Heusler Ru₂MnSi in Fm3̄m, cubic / LAK / volume of the unit cell (Z = 4) 210.9 Å³
YZrCo₆ in R3m, rhombohedral / r²SCAN / volume of the unit cell (hexagonal axes, 72 atoms) 1005 Å³
Sc4RhZnGa2 in R-3m / r²SCAN / volume of the unit cell (hexagonal axes, Z = 3) 433.2 Å³ / volume per atom 18.05 Å³
Mg₂Co₃Pd₃C₂ in P4̄m2, tetragonal / GGA-PBEsol / volume of the unit cell 121.2 Å³ / number of atoms in the cell 10
K₂SrNp₂O₇ in I4/mmm, tetragonal / r2SCAN+U / volume of the unit cell (Z = 2) 409.7 Å³ / volume per atom 17.07 Å³
Bi₂Se₃ (dibismuth triselenide) in P3̄m1, trigonal / HSE06+D3 / volume of the unit cell (Z = 1) 149.1 Å³ / volume per atom 29.82 Å³
Pb₂CuO₄ in I4/mmm, tetragonal / MACE-MPA-0 (machine-learned potential) / volume of the unit cell (Z = 2) 196.1 Å³
Sc₄CS₃ in I4/mmm, tetragonal / HSE / volume of the unit cell (Z = 2) 262.9 Å³ / volume per atom 16.43 Å³
Cd₂Hg₂S₂SeTe in Amm2, orthorhombic / DFT-LDA / volume of the unit cell 437.4 Å³ / number of formula units Z 2 / volume per atom 27.34 Å³
Sr₂NbTiO₆ in P4/mmm, tetragonal / MACE-MPA-0 (machine-learned potential) / volume of the unit cell 129.9 Å³ / number of formula units Z 1
Ga8S9 in P-3m1 / r²SCAN / volume of the unit cell (Z = 2) 752.8 Å³
ScNbMoGa in Cmm2, orthorhombic / MS-PBEl / volume of the unit cell 141.2 Å³ / number of atoms in the cell 8 / volume per atom 17.65 Å³
alpha-iron disilicide / LAK / volume of the unit cell 37.15 Å³ / number of formula units Z 1
Pb₂₄CuSn₇Te₃₂ in R3m, rhombohedral / r2SCAN+rVV10 / volume of the unit cell (hexagonal axes, 192 atoms) 6467 Å³
Co₃Cm₅NbO₁₃ in P2₁, monoclinic / r2SCAN+U / volume of the unit cell 563.6 Å³ / number of atoms in the cell 44
L12 LuAl3 in Pm-3m / r²SCAN / volume of the unit cell 71.96 Å³ / number of formula units Z 1
Ti₂Ir in I4/mcm, tetragonal / r²SCAN / volume of the unit cell (Z = 4) 203.3 Å³ / volume per atom 16.94 Å³
Sr₅Ga₅Si₃H₂ in R3m, rhombohedral / GGA-PBEsol / volume of the unit cell (hexagonal axes) 1003 Å³ / number of formula units Z 3
1T-germanium disulphide / r2SCAN+D3(BJ) / volume of the unit cell 59.15 Å³ / number of atoms in the cell 3 / volume per atom 19.72 Å³
C13H17N3O in Cc / r2SCAN+rVV10 / volume of the unit cell 1142 Å³ / number of atoms in the cell 136
B2 MgAg / r²SCAN / volume of the unit cell (2 atoms) 35.93 Å³
CaCr2O4 in Pmmn / r2SCAN+U / volume of the unit cell (28 atoms) 327.6 Å³
Ag2InSnSb2 in R3m / GGA-PBEsol / volume of the unit cell (hexagonal axes) 449.6 Å³ / number of formula units Z 3 / volume per atom 24.98 Å³
Zr5Nb in C2/m / DFT-LDA / volume of the unit cell (12 atoms) 247.3 Å³
HfNi₅Al₄ in P4/mmm, tetragonal / HSE / volume of the unit cell (10 atoms) 125.7 Å³
Sn (elemental tin) in P6₃/mmc, hexagonal / r²SCAN / volume of the unit cell (8 atoms) 282.7 Å³
MnCo₂PtNi₄ in P4/mmm, tetragonal / r²SCAN / volume of the unit cell (8 atoms) 93.36 Å³
NF₃ (trifluoramine) in I4̄3m, cubic / r2SCAN+rVV10 / volume of the unit cell 452.5 Å³ / number of formula units Z 8
fcc gold / GGA-PBE / volume of the unit cell (4 atoms) 71.77 Å³
Y₂PdAu₃Ga₄ in P4̄m2, tetragonal / r²SCAN / volume of the unit cell 192.1 Å³ / number of atoms in the cell 10
W₅Re₂C₇ in P6̄m2, hexagonal / r²SCAN / volume of the unit cell 144.1 Å³ / number of formula units Z 1
MoSn₂ in I4/mmm, tetragonal / GGA-PBE / volume of the unit cell 119.0 Å³ / number of formula units Z 2 / volume per atom 19.83 Å³